According to r2SCAN, Pd₇InAs₂ in I4/mmm, #139 has an interband ε2 (3 eV) of 9.9 and an interband ε2 (5 eV) of 5.8.
According to HSE06, ScMgPtIn in F-43m has a computed band gap of 0.00 eV.
At the r2SCAN level, Ruddlesden–Popper Nd₂Ti₂O₅S₂ shows a hole mass (in the ab plane) of 0.47 m_e.
At the r2SCAN level, Ti₃NbGa₂C₂ in P3m1, #156 shows a mean Bader charge (Ti) of 1.52 e, a mean Bader charge (Nb) of 1.23 e, a mean Bader charge (Ga) of -0.88 e and a mean Bader charge (C) of -2.01 e.